Co4Cu3Al (space group Cm, monoclinic) | DFT (PBEsol) | unit-cell volume (Z = 2): 177.0 Å³
LaGaAl44Si14 (space group P4/m, tetragonal) | r2SCAN meta-GGA | unit-cell volume: 950.4 Å³ | number of atoms in the cell: 60
Ti2PtNiSi4 (space group Pm, monoclinic) | PET-OMat-S (machine-learned potential) | unit-cell volume (8 atoms): 119.1 Å³
K2Li8TaNbO10 (space group P1, triclinic) | SevenNet-0 (machine-learned potential) | unit-cell volume: 250.8 Å³ | number of formula units Z: 1 | volume per atom: 11.40 Å³
Cs2AuPbF6 (space group Fm-3m, cubic) | SevenNet-l3i5 (machine-learned potential) | unit-cell volume: 845.6 Å³ | number of formula units Z: 4 | volume per atom: 21.14 Å³
β-strontium orthosilicate (space group P21/c, monoclinic) | SevenNet-0+D3(BJ) (machine-learned potential) | unit-cell volume: 394.1 Å³ | number of formula units Z: 4
W3MoS5Se3 (space group P3m1, trigonal) | GFN1-xTB (tight binding) (remark: doubtful: it relaxed to a cell whose proportions differ from the given one's by over 8%) | unit-cell volume: 214.1 Å³ | number of formula units Z: 1 | volume per atom: 17.84 Å³
Hf6C3N4 (space group R3, rhombohedral) | r2SCAN meta-GGA | unit-cell volume (hexagonal axes, 39 atoms): 502.3 Å³
kesterite-type copper zinc tin sulfide | PET-OMAD-S (machine-learned potential) | unit-cell volume (Z = 2): 310.4 Å³
CdAlS2Cl (space group P2/m, monoclinic) | r2SCAN+D3(BJ) | unit-cell volume (5 atoms): 111.8 Å³ | volume per atom: 22.36 Å³
NiZr2Te4 (space group Cm) | r2SCAN+rVV10 | unit-cell volume: 365.4 Å³ | number of atoms in the cell: 14
Mg2Ni3N (space group R-3m, rhombohedral) | SevenNet-0 (machine-learned potential) | unit-cell volume (hexagonal axes): 206.0 Å³ | number of atoms in the cell: 18